Q: What does PBEsol give for Zr2Nb4TaMoGe4 (I4mm)?
A: The volume of the unit cell is 413.2 Å³, the number of atoms in the cell is 24 and the volume per atom is 17.21 Å³.

Task: estimate the r2SCAN result for orthorhombic TiNbO₄ (No. 65).
Answer: unit cell volume 133.3 Å³ and number of atoms in the cell 12

Q: What does PBEsol give for tetragonal WPdNi₂ (No. 119)?
A: The volume of the conventional unit cell is 100.4 Å³ and the number of atoms in the cell is 8.

Q: What does PBEsol give for rhombohedral Pb₂STe (No. 160)?
A: The cell volume (hexagonal axes) is 1407 Å³ and the number of formula units Z is 12.